DFT results

Pa2S3 (space group Pnma, #62) by r²SCAN -> density of states at the Fermi energy including spin-orbit interaction 0.87 per eV per atom
CuSbTe3 (space group P2_1/m, #11) by r²SCAN+rVV10 -> density of states at the Fermi energy including spin-orbit interaction 0.35 per eV per atom
Sc2PdSn (space group P21/m) by r²SCAN -> density of states at the Fermi energy including spin-orbit interaction 0.29 per eV per atom
Ta4Ir5Al (space group Pmmm, #47) by r²SCAN -> density of states at the Fermi energy including spin-orbit interaction 0.65 per eV per atom, cohesive energy including spin-orbit coupling 7.24 eV per atom